SevenNet-l3i5 (machine-learned potential) gives SnGe₂SiO₈ (space group P2, monoclinic) a unit cell volume of 117.1 Å³ and a number of formula units Z of 1. DFT (LDA) gives Ni₃Ga₂Zn (space group P3̄m1, trigonal) a unit cell volume of 68.21 Å³, a number of formula units Z of 1 and a volume per atom of 11.37 Å³. PET-MAD-S 1.6 (machine-learned potential) gives Mg₂CuGaSe₄ (space group C2, monoclinic) a cell volume V of 384.8 Å³ and a number of formula units Z of 2. DFT-PBEsol gives TaV₃SiTe₄ (space group Ama2, orthorhombic) a cell volume of 947.2 Å³ and a number of formula units Z of 4. DFT-PBEsol predicts that HfNbTi₂Si₄ (space group Pmmm, orthorhombic) has a unit cell volume of 121.7 Å³ and a number of atoms in the cell of 8. DFT-PBEsol gives In₃AlGa₂As₃Sb₃ (space group P31m, trigonal) a unit cell volume (Z = 1) of 342.0 Å³ and a volume per atom of 28.50 Å³. DFT-PBEsol predicts that Mg₂NiAu₄ (space group I4/mmm, tetragonal) has a unit-cell volume of 238.7 Å³ and a number of atoms in the cell of 14. DFT (LDA) predicts that CaAgBi₂ (space group P4/nmm, tetragonal) has a cell volume (8 atoms) of 203.9 Å³.